First-principles data

IrNi5Sc6 [Cmmm] was studied in r²SCAN, where its energy of formation equals -0.6 eV per atom.

AlNb2HfC2 [P6_3/mmc] was studied in SOGGA, where its density of states within about 0.4 eV of the Fermi level equals 0.294 states/eV per atom.